DFT results

CrIr2Ru3 (space group Amm2) / GGA-PBEsol / cell volume V (12 atoms): 158.8 Å³
Ti2N2Te (space group P-3m1) / r2SCAN+D3(BJ) / cell volume V: 70.27 Å³ / number of formula units Z: 1
WMoSe4 (space group Pmma, #51) / HSE06+D3 / cell volume V (12 atoms): 230.2 Å³
NaVH4 (space group P4/mmm) / r2SCAN meta-GGA / cell volume V (6 atoms): 50.04 Å³ / volume per atom: 8.340 Å³